PdZr3S6 [R-3]; r2SCAN; formation energy -1.59 eV per atom
Ba2AuPaS5 [Cmc21]; r2SCAN+rVV10; formation energy -1.83 eV per atom
calcium tungsten molybdenum oxide Ca2WMoO6 [C2/m]; r2SCAN+U; formation energy -2.66 eV per atom
SnGe3 [P-4m2]; r2SCAN+rVV10; formation energy 0.05 eV per atom